Calculated properties

Compound, Space group, Theory, R(450 nm) [%], R(550 nm) [%], R(633 nm) [%], R(650 nm) [%]
Mn2RhIr, I4/mmm, DFT (r2SCAN), 69, 64, 61, 61
Y₃P₂S, "P3̄m1, No. 164", DFT (r2SCAN), 29, 25, 19, 17
Zr4AgIn5, P4/mmm, DFT (r2SCAN), 50, 49, 51, 51
NbZnAl, "Amm2, No. 38", DFT (r2SCAN), 51, 56, 55, 55